According to r2SCAN, Sr4BiMoH4 in Cmmm (remark: doubtful: the cell and its end members may not have kept one structure) has an alloy formation enthalpy from the I4/mmm parent compounds Sr2BiH2 and Sr2MoH2 of -42.44 meV/atom.